First-principles data

[r2SCAN+U] Na2UO2(BO3) (#63): average on-site harmonic force constant for sodium = 41 N/m, average on-site harmonic force constant for uranium = 561 N/m, average on-site harmonic force constant for boron = 623 N/m, average on-site harmonic force constant for oxygen = 258 N/m
[r2SCAN+rVV10] Rb2AgSb (#63): average on-site harmonic force constant for rubidium = 24 N/m, average on-site harmonic force constant for silver = 59 N/m, average on-site harmonic force constant for antimony = 83 N/m
[r2SCAN+rVV10] CrVS4 (#187): average on-site harmonic force constant for chromium = 275 N/m, average on-site harmonic force constant for vanadium = 272 N/m, average on-site harmonic force constant for sulfur = 164 N/m
[DFT (r2SCAN)] BaGaTeO6 (#163): average on-site harmonic force constant for barium = 71 N/m, average on-site harmonic force constant for gallium = 183 N/m, average on-site harmonic force constant for tellurium = 503 N/m, average on-site harmonic force constant for oxygen = 193 N/m
[r2SCAN+rVV10] CsBeCl3 (#12): average on-site harmonic force constant for cesium = 29 N/m, average on-site harmonic force constant for beryllium = 146 N/m, average on-site harmonic force constant for chlorine = 82 N/m
[r2SCAN+U] dipotassium hexafluoronickelate (#225): average on-site harmonic force constant for potassium = 37 N/m, average on-site harmonic force constant for nickel = 794 N/m, average on-site harmonic force constant for fluorine = 151 N/m
[DFT (r2SCAN)] Pd5ZnSe (#123): average on-site harmonic force constant for palladium = 129 N/m, average on-site harmonic force constant for zinc = 70 N/m, average on-site harmonic force constant for selenium = 132 N/m
[DFT (r2SCAN)] Sc3CoC4 (#71): average on-site harmonic force constant for scandium = 210 N/m, average on-site harmonic force constant for cobalt = 218 N/m, average on-site harmonic force constant for carbon = 269 N/m